Calculated properties

When NiS2 (P-3m1) is calculated with LDA (remark: doubtful: it relaxed to a cell whose proportions differ from the given one's by over 8%), the unit cell volume is 42.05 Å³ and the number of formula units Z is 1.
We ran PET-MAD-S 1.6+D3(BJ) (machine-learned potential) on YAlN2 (P3m1) and found that its unit cell volume is 112.3 Å³ and its number of atoms in the cell is 8.
We ran r2SCAN on TiNbAuAl (Pmmm) and found that its unit cell volume is 66.20 Å³, its number of atoms in the cell is 4 and its volume per atom is 16.55 Å³.
When PbGeSi₄C₄Sn₂ (Cm) is calculated with PBEsol, the unit cell volume is 406.4 Å³, the number of atoms in the cell is 24 and the volume per atom is 16.93 Å³.
When RbLiMnCl4 (P21/m) is calculated with r2SCAN+U+rVV10, the unit cell volume (Z = 2) is 339.9 Å³.
We ran r2SCAN on Sc2ZrPd3 (P4/mmm) and found that its unit cell volume is 108.0 Å³ and its number of formula units Z is 1.
We ran PBE on SrCo8P5 (Pmmn) and found that its unit cell volume (28 atoms) is 345.8 Å³.
When Ni₄Sn (R3̄m) is calculated with HSE06 (remark: doubtful), the unit cell volume (hexagonal axes, 15 atoms) is 207.8 Å³.
We ran CHGNet 0.3.0 (machine-learned potential) on CuCdZn₄O₆ (R3) and found that its unit cell volume (hexagonal axes) is 469.4 Å³, its number of atoms in the cell is 36 and its volume per atom is 13.04 Å³.
When MgCuSi (P4/nmm) is calculated with LDA, the unit cell volume is 90.57 Å³ and the number of formula units Z is 2.
We ran LDA on Hf₂MoAu (Fm3̄m) and found that its unit cell volume is 281.2 Å³ and its number of formula units Z is 4.
We ran PET-OMat-S (machine-learned potential) on AlB₂N₃ (Cmc2₁) and found that its unit cell volume is 175.8 Å³ and its number of atoms in the cell is 24.
When Cu₂SiTe₃ (Cm) is calculated with PET-OMat-S (machine-learned potential), the unit cell volume (Z = 2) is 319.2 Å³ and the volume per atom is 26.60 Å³.
When MoAl5 (R32) is calculated with EAM (force field) (remark: doubtful: it relaxed to a cell whose proportions differ from the given one's by over 8%), the unit cell volume (hexagonal axes, Z = 3) is 309.2 Å³.
We ran MACE-MPA-0 (machine-learned potential) on Re (P63/mmc) and found that its unit cell volume (4 atoms) is 60.76 Å³.
When MgZn2-type ErRe₂ is calculated with r2SCAN, the unit cell volume is 218.6 Å³, the number of formula units Z is 4 and the volume per atom is 18.22 Å³.